First-principles data

We ran r2SCAN on rhombohedral AlZn2La4 (R-3m, #166) and found that its distance to the convex hull is 91 meV atom⁻¹, its E_coh per atom is 3.42 eV atom⁻¹, its density of states at the Fermi energy is 0.75 per eV per atom, its Sommerfeld parameter γ from the bare DOS at EF is 12.39 mJ/(mol K²) and its mass per unit volume is 5.85 g/cc.

We ran r2SCAN on orthorhombic Ag9Pd2La3 (Immm, #71) and found that its distance to the convex hull is 48 meV atom⁻¹, its E_coh per atom is 3.58 eV atom⁻¹, its density of states at the Fermi energy is 0.41 per eV per atom, its Sommerfeld parameter γ from the bare DOS at EF is 13.6 mJ/(mol K²) and its mass per unit volume is 8.83 g/cc.

When ScCo4Sb2 (P42/mnm) is calculated with r2SCAN, the distance to the convex hull is 209 meV atom⁻¹, the E_coh per atom is 4.14 eV atom⁻¹, the density of states at the Fermi energy is 0.50 per eV per atom, the Sommerfeld parameter γ from the bare DOS at EF is 8.26 mJ/(mol K²), the mass per unit volume is 7.94 g/cc and the SOC-corrected formation energy is -0.136 eV atom⁻¹.

We ran PBEsol+DMFT on RhAu (Fddd) and found that its electronic specific-heat coefficient γ is 13.054 mJ/(mol K²).